formula  symmetry  theory  result
Pt3Rh3Zr2  No. 47  DFT (r2SCAN)  average partial charge on zirconium by Bader partitioning 1.85 e; average partial charge on rhodium by Bader partitioning -0.43 e; average partial charge on platinum by Bader partitioning -0.81 e
Al2In4Sr3  No. 8  DFT (r2SCAN)  average partial charge on strontium by Bader partitioning 1.31 e; average partial charge on indium by Bader partitioning -0.89 e; average partial charge on aluminum by Bader partitioning -0.18 e